Calculated properties

| Compound | Symmetry | Functional | Result |
|---|---|---|---|
| V6Ga2P | P-62m | r²SCAN | ρλ along the worst axis 28.2 ×10⁻¹⁶ Ω m² |
| Mg4Rh2GaSi | P-6m2 | r²SCAN | ρλ along the worst axis 42.3 ×10⁻¹⁶ Ω m² |
| Al4Zr5 | P63/mcm | r²SCAN | ρλ along the worst axis 29.3 ×10⁻¹⁶ Ω m² |
| Pt2Rh5Fe | I4/mmm | r²SCAN | ρλ along the worst axis 14.4 ×10⁻¹⁶ Ω m² |
| Mn2CuRb3Br9 | P-3m1 | r²SCAN+U+rVV10 | ρλ along the worst axis 165 ×10⁻¹⁶ Ω m²; transport spin polarisation 100 % |
| MgCa6Sr3 | P21/m | r²SCAN | ρλ along the worst axis 26.9 ×10⁻¹⁶ Ω m² |
| TiCr6P4 | P-6m2 | r²SCAN | ρλ along the worst axis 90.3 ×10⁻¹⁶ Ω m² |
| Y6As2PS3 | C2/m | r²SCAN | ρλ along the worst axis 20.9 ×10⁻¹⁶ Ω m² |
| Nb7As4 | C2/m | r²SCAN | ρλ along the worst axis 29.0 ×10⁻¹⁶ Ω m² |
| Zn2Y2Ca | Cmcm | r²SCAN | ρλ along the worst axis 43.5 ×10⁻¹⁶ Ω m² |
| Co6Ca2P5 | I4/mmm | r²SCAN | ρλ along the worst axis 43.4 ×10⁻¹⁶ Ω m² |
| FeMgGe | P4/nmm | r²SCAN | ρλ along the worst axis 27.4 ×10⁻¹⁶ Ω m²; transport spin polarisation 68 % |